{"compound": "TiAu4Al3", "space_group": "P4/mmm", "method": "PET-OMat-S (machine-learned potential)", "unit-cell volume [Å³]": 133.3, "number of atoms in the cell": 8, "volume per atom [Å³]": 16.66}
{"compound": "Fe5Pd", "space_group": "F-43m, #216", "method": "r2SCAN meta-GGA", "unit-cell volume (Z = 4) [Å³]": 308.6, "volume per atom [Å³]": 12.86}
{"compound": "LuMoC2", "space_group": "P63/mmc, #194", "method": "r2SCAN meta-GGA", "unit-cell volume [Å³]": 95.12, "number of formula units Z": 2}
{"compound": "Hf3Al", "space_group": "Pm-3n, #223", "method": "HSE06 hybrid DFT", "unit-cell volume [Å³]": 166.7, "number of atoms in the cell": 8, "volume per atom [Å³]": 20.84}
{"compound": "In2Al3As4Sb", "space_group": "R3m", "method": "r2SCAN meta-GGA", "unit-cell volume (hexagonal axes) [Å³]": 790.6, "number of atoms in the cell": 30}
{"compound": "ZnSiN2", "space_group": "R-3m, #166", "method": "PET-OMat-S (machine-learned potential)", "unit-cell volume (hexagonal axes) [Å³]": 105.5, "number of formula units Z": 3}
{"compound": "Ta2MnRu3", "space_group": "P4/mmm", "method": "DFT (PBEsol)", "unit-cell volume [Å³]": 88.94, "number of atoms in the cell": 6}
{"compound": "CdO", "space_group": "P63mc", "method": "SCAN", "unit-cell volume [Å³]": 131.4, "number of formula units Z": 4, "volume per atom [Å³]": 16.42}